Calculated properties

[DFT-r2SCAN] tetragonal Zr₃NbFe₄ (P4/mmm, no. 123): computed VBM–CBM gap = 0.00 eV
[DFT-HSE06] tetragonal In₂PoS₂ (I4₁md, no. 109): computed VBM–CBM gap = 2.08 eV